First-principles data

potassium dititanate (C2/m) / r2SCAN+rVV10 / cell volume: 276.1 Å³ / number of formula units Z: 2 / volume per atom: 15.34 Å³
Al2Pd3Hf3 (P6_3/mcm) / r²SCAN / unit cell volume (16 atoms): 277.4 Å³
Mn6Sr2Si5 (I4/mmm) / PBE / unit-cell volume: 439.1 Å³ / number of formula units Z: 2 / volume per atom: 16.89 Å³
Bi2Ga5AsSb2 (I-4m2) / r²SCAN / volume of the unit cell (20 atoms): 576.0 Å³ / volume per atom: 28.80 Å³
Ga7AlCa2 (C222) / PET-MAD-S 1.6 (machine-learned potential) / unit-cell volume: 397.6 Å³ / number of formula units Z: 2 / volume per atom: 19.88 Å³
L12 MgAg3 / EAM (force field) / unit cell volume: 72.68 Å³ / number of formula units Z: 1
UFeAl (Cmcm) / r²SCAN / cell volume (Z = 8): 401.0 Å³
Ge3SiO8 (Pmmm) / MACE-MPA-0 (machine-learned potential) / unit cell volume: 111.4 Å³ / number of atoms in the cell: 12
Al(OH)3 (P-1) / r2SCAN+D4 / unit-cell volume: 101.9 Å³ / number of formula units Z: 2
Sn5Ni5K9O19 (P1) / r2SCAN+U / volume of the unit cell (Z = 2): 1010 Å³ / volume per atom: 13.29 Å³
Zn3P2 (I-42d) / r²SCAN / volume of the conventional unit cell (20 atoms): 361.6 Å³
barium hexaboride (Pm-3m) / r²SCAN / unit cell volume: 78.19 Å³ / number of atoms in the cell: 7